In3Al2N5 in R3m; PET-OMat-S (machine-learned potential); cell volume V (hexagonal axes, 30 atoms): 414.5 Å³; volume per atom: 13.82 Å³
MnFe2Co3 in P4/mmm; r2SCAN; cell volume V: 69.06 Å³; number of atoms in the cell: 6; volume per atom: 11.51 Å³
Cu3AsS4 in P-43m; r2SCAN; cell volume V (8 atoms): 181.0 Å³
Mg5Pd2 in P6_3/mmc; r2SCAN; cell volume V: 528.6 Å³; number of formula units Z: 4; volume per atom: 18.88 Å³
FeHf2ZrN5 in Cm; r2SCAN; cell volume V: 862.6 Å³; number of formula units Z: 8; volume per atom: 11.98 Å³
ZnTiO3 in P-1; r2SCAN; cell volume V: 141.1 Å³; number of atoms in the cell: 10
CrPt4Pd in Pmmm; r2SCAN+rVV10; cell volume V: 88.52 Å³; number of formula units Z: 1
In4HgTe3 in Cmmm; r2SCAN; cell volume V: 482.3 Å³; number of formula units Z: 2; volume per atom: 30.14 Å³
Hf2PtPd in P4/mmm; PET-MAD-S 1.6 (machine-learned potential) (remark: doubtful: it relaxed to a cell whose proportions differ from the given one's by over 8%); cell volume V: 72.31 Å³; number of formula units Z: 1
Ac2MnPoO6 in Fm-3m; PBE+U; cell volume V (Z = 4): 625.6 Å³
Fe6CoMn2Ni3 in P4mm; PET-OMat-S (machine-learned potential); cell volume V (Z = 1): 134.1 Å³
AgBi in P63/mmc; r2SCAN; cell volume V: 102.5 Å³; number of atoms in the cell: 4
CaLaLuZn in I4/mmm; PET-OMat-S (machine-learned potential); cell volume V: 497.0 Å³; number of formula units Z: 4
NaCoF3 in Pnma; PBE+U; cell volume V (Z = 4): 244.0 Å³
TiRu4Ge3 in I4/mmm; HSE06; cell volume V: 216.0 Å³; number of formula units Z: 2
RbYO2 in R-3m; PBE; cell volume V (hexagonal axes, 12 atoms): 209.5 Å³; volume per atom: 17.46 Å³
Sc3CuZn3Si2 in P-62m; PBEsol; cell volume V (Z = 1): 142.5 Å³
GaSe in Fm-3m; HSE06; cell volume V (8 atoms): 164.4 Å³; volume per atom: 20.56 Å³
Ba2ScAuO6 in Fm-3m; MACE-MPA-0 (machine-learned potential); cell volume V: 569.3 Å³; number of formula units Z: 4
W2Se3Te in Pm; r2SCAN+D3(BJ); cell volume V (6 atoms): 136.0 Å³
TaNiGa in I4mm; r2SCAN+rVV10; cell volume V: 82.87 Å³; number of atoms in the cell: 6; volume per atom: 13.81 Å³
Cd2SSe in Cm; PBE; cell volume V: 664.5 Å³; number of formula units Z: 6
Hf2CN in P4/mmm; r2SCAN-L; cell volume V: 48.01 Å³; number of formula units Z: 1
La3O4At in P4/mmm; r2SCAN; cell volume V (Z = 1): 172.2 Å³
Ni3Te4 in R-3m; r2SCAN+rVV10; cell volume V (hexagonal axes, Z = 3): 438.9 Å³
chalcopyrite CdSnAs2 in I-42d; r2SCAN; cell volume V (16 atoms): 454.0 Å³
SnSi5Ge6 in Pm; PBE; cell volume V: 277.1 Å³; number of atoms in the cell: 12; volume per atom: 23.09 Å³
YTi2Al6 in P6/mmm; r2SCAN+SOC; cell volume V: 157.7 Å³; number of atoms in the cell: 9
LiLaGe2 in Pnma; r2SCAN+rVV10; cell volume V: 341.8 Å³; number of atoms in the cell: 16
LaTh3Bi4 in Cmmm; r2SCAN+rVV10; cell volume V: 548.0 Å³; number of atoms in the cell: 16
WN16S15F48 in Cm; HSE06+D3; cell volume V (Z = 2): 2525 Å³; volume per atom: 15.78 Å³
RuO3 in R-3c; PBEsol; cell volume V (hexagonal axes): 260.9 Å³; number of atoms in the cell: 24; volume per atom: 10.87 Å³